Experimental results

composition	cell volume (experimental)
Sm3S4 (Th3P4 type, I-43d, Z = 4, slightly off-stoichiometric, largest-lattice-constant samples)	624.1 Å³, or 22.29 Å³ per atom